Computed values

At the DFT (LDA) level, Ga6N3PAs2 [P3m1] (remark: doubtful: it includes the strain energy of another functional's geometry) shows a formation energy of -0.32 eV per atom.
According to DFT (r2SCAN), Al3GaN4 [P-43m] has a formation energy of -1.37 eV per atom.
According to hybrid DFT (HSE06), chalcopyrite SnCdAs2 has a formation energy of -0.19 eV per atom. In experiments on it, the formation enthalpy is -60.7 kJ/mol.
At the DFT (r2SCAN) level, InCd2Ag3 [P2/c] shows a formation energy of -0.06 eV per atom.
At the r²SCAN+rVV10 level, C10H10F6N2O4 [P21/c] shows a formation energy of -0.80 eV per atom.
According to r²SCAN+rVV10, ZrCs4Te4 [P42/nmc] has a formation energy of -1.28 eV per atom.
According to DFT (r2SCAN), Ni2MgCa2 [C2/c] has a formation energy of -0.09 eV per atom.
According to DFT (r2SCAN), Al5Co4Ta [P4/mmm] has a formation energy of -0.49 eV per atom.